{"compound": "La2Au3Ge", "space_group": "Fmmm", "method": "r2SCAN", "distance between the nearest gold and germanium atoms [Å]": 2.57, "distance between the nearest lanthanum and gold atoms [Å]": 3.27}
{"compound": "Nb-Rh-Cu-Ga compound NbRhCuGa", "space_group": "#216", "method": "r²SCAN with spin–orbit coupling", "spin splitting of the valence band [meV]": 5, "conduction-band spin splitting [meV]": 0.00}
{"compound": "Mg-Pt-Au compound Mg3Pt2Au", "space_group": "#123", "system": "-0.75% biaxial strain in the (110) plane", "method": "r²SCAN-L", "D(E) averaged from about 0.2 eV below to about 0.2 eV above EF [states/eV per atom]": 0.257, "E_strain [meV atom⁻¹]": 1.625, "mean in-plane stress σ∥ (positive = tensile) [GPa]": -1.424}
{"compound": "Ta-Nb compound Ta4Nb3", "space_group": "#191", "method": "HSE06", "arithmetic mean of the Voigt and Reuss shear moduli [GPa]": 48.83, "isotropic Young's modulus in the Voigt–Reuss–Hill (VRH) scheme [GPa]": 135.2, "second-order elastic constant C11 [GPa]": 252.3, "second-order elastic constant C12 [GPa]": 161.8, "second-order elastic constant C13 [GPa]": 154.6, "second-order elastic constant C33 [GPa]": 315.9}